{"formula": "monoclinic BaNiRuO6", "sg": "C2", "xc": "r²SCAN+U shifted to the HSE06 gap", "calculated onset above band gap [eV]": 0.05, "onset of direct absorption at 10 per μm [eV]": 1.63, "direct absorption at 589 nm [per μm]": 16, "efficiency of an ideal solar cell 0.5 μm thick by direct absorption [%]": 31.7}